First-principles data

When rhombohedral intermetallic Ag6InGa12 (space group No. 166) is calculated with r2SCAN, the reflectance at 450 nm is 80 %, the reflectance at 550 nm is 81 %, the reflectance at 633 nm is 81 % and the reflectance at 650 nm is 81 %.
We ran r2SCAN on triclinic intermetallic Cu7ZnAl4 (space group No. 2) and found that its reflectance at 450 nm is 60 %, its reflectance at 550 nm is 63 %, its reflectance at 633 nm is 63 % and its reflectance at 650 nm is 63 %.
When Sc6Ru5Pt (space group Cmmm) is calculated with r2SCAN, the reflectance at 450 nm is 38 %, the reflectance at 550 nm is 42 %, the reflectance at 633 nm is 41 % and the reflectance at 650 nm is 41 %.
We ran r2SCAN on cubic iron ruthenium rhodium silicide FeRuRhSi (space group No. 216) and found that its reflectance at 450 nm is 57 %, its reflectance at 550 nm is 54 %, its reflectance at 633 nm is 52 % and its reflectance at 650 nm is 51 %.
When tetragonal intermetallic VWMo2 (space group No. 123) is calculated with r2SCAN, the reflectance at 450 nm is 57 %, the reflectance at 550 nm is 56 %, the reflectance at 633 nm is 59 % and the reflectance at 650 nm is 60 %.
When monoclinic barium gold germanide Ba2Au2Ge (space group No. 12) is calculated with r2SCAN, the reflectance at 450 nm is 36 %, the reflectance at 550 nm is 49 %, the reflectance at 633 nm is 52 % and the reflectance at 650 nm is 52 %.
We ran r2SCAN on tetragonal intermetallic ZrPt2In7 (space group No. 139) and found that its reflectance at 450 nm is 56 %, its reflectance at 550 nm is 59 %, its reflectance at 633 nm is 55 % and its reflectance at 650 nm is 55 %.
We ran r2SCAN on rhombohedral intermetallic YSc2MgCu4 (space group No. 166) and found that its reflectance at 450 nm is 41 %, its reflectance at 550 nm is 49 %, its reflectance at 633 nm is 56 % and its reflectance at 650 nm is 58 %.
When tetragonal intermetallic MgIn2Al (space group No. 119) is calculated with r2SCAN, the reflectance at 450 nm is 90 %, the reflectance at 550 nm is 90 %, the reflectance at 633 nm is 90 % and the reflectance at 650 nm is 90 %.
When tetragonal intermetallic IrZnGa4 (space group No. 140) is calculated with r2SCAN, the reflectance at 450 nm is 44 %, the reflectance at 550 nm is 45 %, the reflectance at 633 nm is 54 % and the reflectance at 650 nm is 56 %.
We ran r2SCAN on tetragonal intermetallic ScTiCu4Al2 (space group No. 141) and found that its reflectance at 450 nm is 39 %, its reflectance at 550 nm is 42 %, its reflectance at 633 nm is 48 % and its reflectance at 650 nm is 50 %.
We ran r2SCAN on tetragonal scandium ruthenium zinc carbide Sc2RuZnC (space group No. 123) and found that its reflectance at 450 nm is 48 %, its reflectance at 550 nm is 51 %, its reflectance at 633 nm is 53 % and its reflectance at 650 nm is 53 %.
When tetragonal intermetallic Sc2Pd9Cu (space group No. 123) is calculated with r2SCAN, the reflectance at 450 nm is 64 %, the reflectance at 550 nm is 58 %, the reflectance at 633 nm is 48 % and the reflectance at 650 nm is 47 %.
We ran r2SCAN on La5Zn4Ge (space group P4/mmm) and found that its reflectance at 450 nm is 56 %, its reflectance at 550 nm is 61 %, its reflectance at 633 nm is 58 % and its reflectance at 650 nm is 58 %.
When orthorhombic intermetallic MgIn4Bi (space group No. 63) is calculated with r2SCAN, the reflectance at 450 nm is 83 %, the reflectance at 550 nm is 82 %, the reflectance at 633 nm is 82 % and the reflectance at 650 nm is 82 %.
We ran r2SCAN on Ti4NbIr3 (space group Pmmm) and found that its reflectance at 450 nm is 52 %, its reflectance at 550 nm is 60 %, its reflectance at 633 nm is 63 % and its reflectance at 650 nm is 64 %.